Simulation summary

Within r²SCAN, orthorhombic CaAu2In4 (Cmmm) is found to have a distance to the convex hull of 119 meV atom⁻¹, a cohesive energy per atom of 3.03 eV/atom, a density of states at the Fermi level of 0.29 per eV per atom, an unrenormalized Sommerfeld coefficient γ_0 of 4.83 mJ/(mol K²), a ρ_calc of 8.77 g/cm^3 and a spin-orbit-corrected formation energy per atom of -0.385 eV/atom. hexagonal ScTiB4 (P6/mmm) was studied in r²SCAN, where its distance to the convex hull equals 2 meV atom⁻¹, its cohesive energy per atom equals 6.59 eV/atom, its density of states at the Fermi level equals 0.24 per eV per atom, its unrenormalized Sommerfeld coefficient γ_0 equals 3.42 mJ/(mol K²) and its ρ_calc equals 4.07 g/cm^3. Within r²SCAN, Sr3O2F (Cmcm) is found to have a distance to the convex hull of 100 meV atom⁻¹, a cohesive energy per atom of 4.93 eV/atom, a density of states at the Fermi level of 0.13 per eV per atom, an unrenormalized Sommerfeld coefficient γ_0 of 1.86 mJ/(mol K²) and a ρ_calc of 3.80 g/cm^3. orthorhombic Y4InAlO (Cmcm) was studied in r²SCAN, where its distance to the convex hull equals 75 meV atom⁻¹, its cohesive energy per atom equals 4.83 eV/atom, its density of states at the Fermi level equals 0.24 per eV per atom, its unrenormalized Sommerfeld coefficient γ_0 equals 3.92 mJ/(mol K²) and its ρ_calc equals 4.93 g/cm^3. BaPd2Zn3 (Cmcm) was studied in r²SCAN, where its distance to the convex hull equals 0.0 meV atom⁻¹, its cohesive energy per atom equals 2.97 eV/atom, its density of states at the Fermi level equals 0.50 per eV per atom, its unrenormalized Sommerfeld coefficient γ_0 equals 7.02 mJ/(mol K²) and its ρ_calc equals 7.59 g/cm^3. orthorhombic Y3ScAs4 (Cmmm) was studied in r²SCAN, where its distance to the convex hull equals 20 meV atom⁻¹, its cohesive energy per atom equals 5.22 eV/atom, its density of states at the Fermi level equals 0.08 per eV per atom, its unrenormalized Sommerfeld coefficient γ_0 equals 1.52 mJ/(mol K²) and its ρ_calc equals 5.36 g/cm^3. monoclinic Sr3Au2Al4 (C2/m) was studied in r²SCAN, where its distance to the convex hull equals 55 meV atom⁻¹, its cohesive energy per atom equals 3.45 eV/atom, its density of states at the Fermi level equals 0.49 per eV per atom, its unrenormalized Sommerfeld coefficient γ_0 equals 10.53 mJ/(mol K²), its ρ_calc equals 5.36 g/cm^3 and its spin-orbit-corrected formation energy per atom equals -0.514 eV/atom. Within r²SCAN, CsCl-type ErCd is found to have a distance to the convex hull of 0.0 meV atom⁻¹, a density of states at the Fermi level of 0.74 per eV per atom, an unrenormalized Sommerfeld coefficient γ_0 of 3.48 mJ/(mol K²) and a ρ_calc of 9.28 g/cm^3. Within r²SCAN, tetragonal ordered LaIn0.5Ga0.5 (P4/mmm) is found to have a distance to the convex hull of 49 meV atom⁻¹, a cohesive energy per atom of 3.90 eV/atom, a density of states at the Fermi level of 0.53 per eV per atom, an unrenormalized Sommerfeld coefficient γ_0 of 2.52 mJ/(mol K²) and a ρ_calc of 6.65 g/cm^3. orthorhombic Mg5In (Amm2) was studied in r²SCAN, where its distance to the convex hull equals 25 meV atom⁻¹, its cohesive energy per atom equals 1.87 eV/atom, its density of states at the Fermi level equals 0.36 per eV per atom, its unrenormalized Sommerfeld coefficient γ_0 equals 5.10 mJ/(mol K²) and its ρ_calc equals 2.90 g/cm^3. Within r²SCAN, orthorhombic Ni2GaGe3 (C2221) is found to have a distance to the convex hull of 52 meV atom⁻¹, a cohesive energy per atom of 4.15 eV/atom, a density of states at the Fermi level of 0.23 per eV per atom, an unrenormalized Sommerfeld coefficient γ_0 of 3.24 mJ/(mol K²) and a ρ_calc of 7.73 g/cm^3. Within r²SCAN, CaThH4 (P4/mmm) is found to have a distance to the convex hull of 0.0 meV atom⁻¹, a cohesive energy per atom of 3.51 eV/atom, a density of states at the Fermi level of 0.24 per eV per atom, an unrenormalized Sommerfeld coefficient γ_0 of 3.48 mJ/(mol K²), a ρ_calc of 5.75 g/cm^3 and a spin-orbit-corrected formation energy per atom of -0.620 eV/atom. Within r²SCAN, full-Heusler Co2CrSi is found to have a distance to the convex hull of 0.0 meV atom⁻¹, a cohesive energy per atom of 4.72 eV/atom, a density of states at the Fermi level of 0.51 per eV per atom, an unrenormalized Sommerfeld coefficient γ_0 of 4.80 mJ/(mol K²) and a ρ_calc of 7.53 g/cm^3. tetragonal ScInSn2 (P4/mmm) was studied in r²SCAN, where its distance to the convex hull equals 110 meV atom⁻¹, its cohesive energy per atom equals 3.50 eV/atom, its density of states at the Fermi level equals 0.53 per eV per atom, its unrenormalized Sommerfeld coefficient γ_0 equals 5.00 mJ/(mol K²), its ρ_calc equals 6.72 g/cm^3 and its spin-orbit-corrected formation energy per atom equals -0.259 eV/atom. Within r²SCAN, tetragonal MnPt8 (I4/mmm) is found to have a distance to the convex hull of 0.0 meV atom⁻¹, a cohesive energy per atom of 5.65 eV/atom, a density of states at the Fermi level of 0.87 per eV per atom, an unrenormalized Sommerfeld coefficient γ_0 of 18.45 mJ/(mol K²), a ρ_calc of 19.69 g/cm^3 and a spin-orbit-corrected formation energy per atom of -0.234 eV/atom. monoclinic Nb32N3 (P2/m) was studied in r²SCAN, where its distance to the convex hull equals 25 meV atom⁻¹, its cohesive energy per atom equals 6.54 eV/atom, its density of states at the Fermi level equals 0.91 per eV per atom, its unrenormalized Sommerfeld coefficient γ_0 equals 75.6 mJ/(mol K²) and its ρ_calc equals 8.40 g/cm^3. rhombohedral Ba2SrMg9 (R-3m) was studied in r²SCAN, where its distance to the convex hull equals 31 meV atom⁻¹, its cohesive energy per atom equals 1.83 eV/atom, its density of states at the Fermi level equals 0.74 per eV per atom, its unrenormalized Sommerfeld coefficient γ_0 equals 20.9 mJ/(mol K²) and its ρ_calc equals 2.59 g/cm^3. tetragonal SrNiRuGa2 (I-4m2) was studied in r²SCAN, where its distance to the convex hull equals 16 meV atom⁻¹, its cohesive energy per atom equals 4.08 eV/atom, its density of states at the Fermi level equals 0.29 per eV per atom, its unrenormalized Sommerfeld coefficient γ_0 equals 3.45 mJ/(mol K²) and its ρ_calc equals 6.84 g/cm^3. TiTa2Sb (P42/mmc) was studied in r²SCAN, where its distance to the convex hull equals 92 meV atom⁻¹, its cohesive energy per atom equals 6.01 eV/atom, its density of states at the Fermi level equals 1.03 per eV per atom, its unrenormalized Sommerfeld coefficient γ_0 equals 9.76 mJ/(mol K²), its ρ_calc equals 12.19 g/cm^3 and its spin-orbit-corrected formation energy per atom equals -0.225 eV/atom. Within r²SCAN, monoclinic Ca3NiC4 (C2/m) is found to have a distance to the convex hull of 64 meV atom⁻¹, a cohesive energy per atom of 5.37 eV/atom, a density of states at the Fermi level of 0.38 per eV per atom, an unrenormalized Sommerfeld coefficient γ_0 of 7.20 mJ/(mol K²) and a ρ_calc of 3.06 g/cm^3. Within r²SCAN, orthorhombic Ta2Pt (Fmmm) is found to have a distance to the convex hull of 70 meV atom⁻¹, a cohesive energy per atom of 7.66 eV/atom, a density of states at the Fermi level of 0.87 per eV per atom, an unrenormalized Sommerfeld coefficient γ_0 of 6.18 mJ/(mol K²), a ρ_calc of 18.28 g/cm^3 and a spin-orbit-corrected formation energy per atom of -0.465 eV/atom. Within r²SCAN, Co3Sn4 (R-3m) is found to have a distance to the convex hull of 91 meV atom⁻¹, a cohesive energy per atom of 3.80 eV/atom, a density of states at the Fermi level of 0.40 per eV per atom, an unrenormalized Sommerfeld coefficient γ_0 of 6.58 mJ/(mol K²), a ρ_calc of 8.40 g/cm^3 and a spin-orbit-corrected formation energy per atom of 0.093 eV/atom. Within r²SCAN, rhombohedral Sr2Au12Zn5 (R-3m) is found to have a distance to the convex hull of 33 meV atom⁻¹, a cohesive energy per atom of 3.12 eV/atom, a density of states at the Fermi level of 0.33 per eV per atom, an unrenormalized Sommerfeld coefficient γ_0 of 14.8 mJ/(mol K²), a ρ_calc of 13.26 g/cm^3 and a spin-orbit-corrected formation energy per atom of -0.385 eV/atom. Within r²SCAN, La3NiGa10 (Pmmm) is found to have a distance to the convex hull of 0.0 meV atom⁻¹, a cohesive energy per atom of 3.87 eV/atom, a density of states at the Fermi level of 0.30 per eV per atom, an unrenormalized Sommerfeld coefficient γ_0 of 9.9 mJ/(mol K²) and a ρ_calc of 6.83 g/cm^3.